{"formula": "rhombohedral aluminium carbide", "xc": "G0W0@r2SCAN", "calculated band gap by G0W0 [eV]": 2.40, "observed": "band gap = 3.0 eV (approximate value)"}